Computed values

At the r2SCAN level, ScMnNi4 (F-43m) shows a volume of the conventional unit cell of 304.3 Å³, a number of atoms in the cell of 24 and a volume per atom of 12.68 Å³.

At the r2SCAN level, LiAgF5 (P4/n) shows a cell volume V (14 atoms) of 177.5 Å³.

At the PBEsol level, ZrZnP (P-62m) shows a unit cell volume of 140.1 Å³ and a number of atoms in the cell of 9.

At the PBE level, ZB GaAs shows a unit cell volume (8 atoms) of 191.6 Å³.

According to PET-OMat-S (machine-learned potential), MnAs (F-43m) has a volume of the conventional unit cell (Z = 4) of 183.5 Å³.

According to r2SCAN, Mo2NiOsP2 (P-62m) has a conventional cell volume (Z = 3) of 234.0 Å³.

According to r2SCAN+rVV10, Ca3La8N9H2 (R3m) has a volume of the unit cell (hexagonal axes) of 1179 Å³ and a number of atoms in the cell of 66.

According to LDA, IrSbS (Pmn21) has a unit cell volume (Z = 2) of 112.7 Å³ and a volume per atom of 18.79 Å³.